DFT results

With SevenNet-l3i5 (machine-learned potential), we obtain for MgScLuO4 (space group I4mm) a volume of the unit cell of 161.3 Å³ and a number of formula units Z of 2.
With r2SCAN+U, we obtain for BeAl2TiO6 (space group Pnma) a volume of the unit cell of 351.6 Å³ and a number of formula units Z of 4.
Calculations on Cr6ZnGeC2 (space group P4/mmm) with PBEsol yield a volume of the unit cell of 110.6 Å³ and a number of atoms in the cell of 10.
Calculations on kotulskite (PdTe) (space group P6_3/mmc) with PET-OMat-S (machine-learned potential) yield a volume of the unit cell (Z = 2) of 88.16 Å³.
Calculations on PtCu5Al2 (space group R-3m) with r2SCAN yield a volume of the unit cell (hexagonal axes, Z = 3) of 301.9 Å³.
Calculations on FeS (space group P4/nmm) with PBEsol (remark: not the ground state; doubtful: it relaxed to a cell whose proportions differ from the given one's by over 8%) yield a volume of the unit cell of 53.24 Å³ and a number of atoms in the cell of 4.
Calculations on In2SnI6 (space group R3) with HSE06+D3 yield a volume of the unit cell (hexagonal axes) of 1244 Å³ and a number of atoms in the cell of 27.
With r2SCAN, we obtain for ZnGe14Si17 (space group Pm) a volume of the unit cell of 681.0 Å³ and a number of atoms in the cell of 32.
Calculations on CoRuSb4 (space group P2/m) with r2SCAN yield a volume of the unit cell of 124.7 Å³ and a number of formula units Z of 1.
Calculations on GaAlN2 (space group Pmmn) with PET-MAD-S 1.6 (machine-learned potential) yield a volume of the unit cell of 70.28 Å³, a number of formula units Z of 2 and a volume per atom of 8.785 Å³.
Calculations on Ca24BiCo5O36 (space group P-3) with r2SCAN+U yield a volume of the unit cell of 816.4 Å³ and a number of atoms in the cell of 66.
Calculations on In2Al2As3P (space group Pmm2) with PBE yield a volume of the unit cell of 204.6 Å³ and a number of atoms in the cell of 8.
With r2SCAN+rVV10, we obtain for Cr3TeBr6F (space group P3m1) a volume of the unit cell of 274.7 Å³, a number of atoms in the cell of 11 and a volume per atom of 24.97 Å³.
With PBEsol, we obtain for GeC3 (space group P-4m2) a volume of the unit cell of 34.49 Å³ and a number of atoms in the cell of 4.
Calculations on Ag2Ga2SeSTe2 (space group C2) with SevenNet-l3i5 (machine-learned potential) yield a volume of the unit cell (16 atoms) of 442.7 Å³.
With rev-vdW-DF2, we obtain for ZrHfS3Se (space group Cm) a volume of the unit cell of 550.7 Å³ and a number of formula units Z of 4.
With EAM (force field), we obtain for CsCl-type CuZr a volume of the unit cell of 32.47 Å³ and a number of atoms in the cell of 2.
Calculations on YRh2PtGa2 (space group Cmmm) with r2SCAN yield a volume of the unit cell of 204.5 Å³ and a number of formula units Z of 2.
With PET-MAD-S 1.6+D3(BJ) (machine-learned potential), we obtain for Hf3TiS4Se4 (space group P3m1) a volume of the unit cell of 274.1 Å³, a number of formula units Z of 1 and a volume per atom of 22.84 Å³.
Calculations on Ti5NiCd2 (space group P4mm) with r2SCAN yield a volume of the unit cell (Z = 1) of 136.0 Å³.
Calculations on BeHgZnTe3 (space group Cm) with MACE-MPA-0+D3(BJ) (machine-learned potential) yield a volume of the unit cell (Z = 2) of 337.6 Å³.
Calculations on polydymite (Ni3S4) with r2SCAN yield a volume of the unit cell of 828.5 Å³, a number of atoms in the cell of 56 and a volume per atom of 14.79 Å³.
Calculations on Ba3Zn2P4 (space group C2/m) with SevenNet-l3i5 (machine-learned potential) yield a volume of the unit cell of 475.6 Å³, a number of atoms in the cell of 18 and a volume per atom of 26.42 Å³.
Calculations on Co3PtCu3 (space group Imm2) with EAM (force field) yield a volume of the unit cell of 163.5 Å³, a number of formula units Z of 2 and a volume per atom of 11.68 Å³.